{"compound": "Ba6Bi7O21", "space_group": "R-3", "method": "r²SCAN", "density ρ [g/cc]": 7.73, "formation energy with respect to competing phases [meV per atom]": 8, "E_coh [eV atom⁻¹]": 4.44, "N(EF) [per eV per atom]": 0.11}